Calculated properties

Compound	Space group	System	Method	Energy relative to the unstrained cell [meV/atom]	Shear stress [GPa]
Ta$_{5}$CoRu$_{5}$Pt intermetallic	Imm2, no. 44	[010], [001] shear strain component = +6.75%	PET-MAD-S 1.6 (machine-learned potential)	22.29	7.041